First-principles data

[r2SCAN+U] VPO4 [Cc, no. 9]: ΔEf = -2.48 eV/atom
[r2SCAN] SrZrP2 [R3m]: free-carrier plasma energy without interband screening = 1.50 eV, lowest principal unscreened plasma frequency = 1.00 eV, first (lowest) plasmon energy = 15.58 eV, solar absorptance αs (opaque) = 60 %, luminous transmittance T_lum for a 10 nm thin film = 53 %, energy width ΔE of the hyperbolic window = 0.03 eV
[r2SCAN0] Li-In compound LiIn [Fd-3m, no. 227]: bulk modulus K = 45 GPa; vs experiment: bulk modulus 47 GPa
[r2SCAN + spin-orbit coupling] Mn-Pt-Au compound Mn2PtAu4 [C2/m, no. 12]: magnetic polarization J (spin only) = 0.88 T
[r2SCAN] vanadium cobalt phosphide (VCoP) [Pnma, no. 62] (remark: The state that began with all its spins parallel has moments of quite other sizes, and lies 33 meV per spin above this order in r2SCAN, which is far less than in the model. So its spins don't follow the model, and none of these values can be relied on): antiferromagnetic transition temperature = 374 K, TMF = 509 K
[r2SCAN] In-Ga compound InGa5 [P4/mmm, no. 123]: optical reflectivity R at 450 nm = 93 %, optical reflectivity R at 550 nm = 93 %, optical reflectivity R at 633 nm = 93 %, optical reflectivity R at 650 nm = 93 %
[r2SCAN + spin-orbit coupling] zinc indium oxide (Zn4In2O7) [P63/mmc, no. 194], p-type transport (remark: The undoped crystal's own electrons and holes change the coefficient by 10 μV/K or more up to 10¹⁸ per cm³ at 900 K, and the second set's often at heavier doping and lower temperature too. Those values hang on the gap, and on giving electrons and holes the same relaxation time. r2SCAN usually makes a gap too narrow): Seebeck coefficient (1e+18 cm⁻³ doping, 300 K) = 683 uV/K, Seebeck coefficient (1e+19 cm⁻³ doping, 300 K) = 485 uV/K, Seebeck coefficient (1e+20 cm⁻³ doping, 300 K) = 292 uV/K, Seebeck coefficient (1e+21 cm⁻³ doping, 300 K) = 124 uV/K
[r2SCAN] MnGa12 [Im-3], Co substituting for Mn, 1 in 4 (remark: doubtful): ΔE_sub = 0.26 eV
[r2SCAN] La-Ni-Cu-Ga compound La2NiCu3Ga4 [P-4m2, no. 115]: energy width ΔE of the hyperbolic window = 0.00 eV, mean imaginary dielectric constant ε₂ due to interband transitions at wavelengths of 800 to 2500 nm = 36
[r2SCAN] Ca-Ga-Al compound CaGa2Al4 [Cmmm, no. 65]: Vzz(Ca) = 0.92 ×10²¹ V/m², electric field gradient asymmetry η at the calcium nucleus = 0.49, modulus of the calcium nuclear quadrupole coupling e²Qq/h = 0.904 MHz, highest pure quadrupole resonance frequency of calcium = 0.189 MHz, Vzz(Ga) = 1.42 ×10²¹ V/m², electric field gradient asymmetry η at the gallium nucleus = 0.28
[LAK] gallium aluminum nitride (Ga2AlN3) [I-4m2, no. 119], +0.8% strain applied along the [110] axis: strain energy = 0.291 meV/atom, σ_uniaxial (tensile > 0) = 1.401 GPa
[Boltzmann equation in r2SCAN+U] cesium nickel oxide (Cs3NiO3) [P-1, no. 2], temperature: 300: mean relative phonon linewidth at 300 K (BTE, r2SCAN+U) = 7.60 %, wave-like tunneling fraction of the lattice thermal conductivity at 300 K from the Boltzmann transport equation with r2SCAN+U = 37.00 %
[r2SCAN+U] magnesium titanium oxide (MgTi2O4) [P1, no. 1]: VB1–VB2 splitting in the spin channel of the VBM = 0.13 eV
[r2SCAN] potassium neptunium oxide (KNpO3) [Pnma, no. 62]: unsigned on-site spin magnetic moment (Np, w/ SOC) = 1.61 μ_B, total spin mag. moment incl. SO coupling = 1.87 μB per formula unit
[r2SCAN with HSE06 band edges] Al2Sn(BO3)2F2 [I41/amd, no. 141], antimony dopant on a tin site (remark: further charges may be stable): zero-phonon line for hole capture in charge state 0 = 3.43 eV, structural relaxation energy after a defect of charge 0 captures a hole = 2.01 eV, average phonon energy for hole capture in charge state 0 = 48 meV, lower bound on the HR factor for hole capture at charge 0 = 42.3, classical barrier ΔEb for non-radiative hole capture in the 0 charge state = 0.25 eV, emission peak energy for radiative hole capture in charge state 0 = 1.42 eV
[r2SCAN] Y-Nb-Pd compound Y2NbPd9 [P4/mmm, no. 123]: ε2 at 0.5 eV excluding the intraband (Drude) term = 3.2, ε2 at 0.75 eV excluding the intraband (Drude) term = 9.3, ε2 at 1 eV excluding the intraband (Drude) term = 17, ε2 at 1.25 eV excluding the intraband (Drude) term = 20, ε2 at 1.5 eV excluding the intraband (Drude) term = 31, ε2 at 2 eV excluding the intraband (Drude) term = 32